Computed values

FeO₃Tc (Cc, monoclinic); r²SCAN+U; conventional cell volume: 217.0 Å³; number of atoms in the cell: 20; volume per atom: 10.85 Å³
Br₈Ge₂NaPu (P2/m, monoclinic); r²SCAN+rVV10; volume of the conventional unit cell (12 atoms): 370.6 Å³
O₂Sn (P6₂22, hexagonal); AM05; unit cell volume (Z = 3): 205.3 Å³
BiO₆Sr₂Ta (P4/mmm, tetragonal); DFT (PBEsol); cell volume (10 atoms): 152.1 Å³
MnO₄P (C2/c, monoclinic); r²SCAN+U; unit cell volume: 649.0 Å³; number of atoms in the cell: 48
Pd₂Sr₃ (R-3, rhombohedral); r2SCAN meta-GGA; conventional cell volume (hexagonal axes, Z = 9): 1397 Å³
NbO₄Sc (C2/c, monoclinic); r2SCAN meta-GGA; cell volume (24 atoms): 263.3 Å³
As₂Ga₃P (I-4m2, tetragonal); DFT (PBEsol); cell volume: 261.3 Å³; number of formula units Z: 2
Ga₂STe (Fmmm, orthorhombic); DFT (PBEsol); cell volume: 759.0 Å³; number of atoms in the cell: 32
Cd₂P₂Sr (C2/m, monoclinic); PET-OMAD-S (machine-learned potential); cell volume (10 atoms): 231.2 Å³; volume per atom: 23.12 Å³
Al3B3N4Sb2 (P3m1); rev-vdW-DF2; volume of the unit cell: 149.9 Å³; number of formula units Z: 1
AsIn₅N₄ (Imm2, orthorhombic); SevenNet-l3i5 (machine-learned potential); conventional cell volume (20 atoms): 363.3 Å³
chalcopyrite CuBSe2 (I-42d); r²SCAN+D3(BJ); unit cell volume: 266.1 Å³; number of atoms in the cell: 16
Ti₂ZnZr₃ (P4/mmm, tetragonal); DFT (PBEsol); volume of the conventional unit cell: 114.1 Å³; number of atoms in the cell: 6
Ni3AgSn3 (Cm); PET-OMat-S (machine-learned potential); cell volume V: 246.7 Å³; number of atoms in the cell: 14; volume per atom: 17.62 Å³
HoPt₄ (Cmmm, orthorhombic); r2SCAN meta-GGA; conventional cell volume: 333.2 Å³; number of atoms in the cell: 20